DFT results

At the HSE06 level, triclinic Zn₃STe₂ (P1) shows a volume of the conventional unit cell (12 atoms) of 279.0 Å³.
At the r2SCAN level, calcite-type MgCO₃ shows a unit cell volume (hexagonal axes) of 278.4 Å³ and a number of atoms in the cell of 30.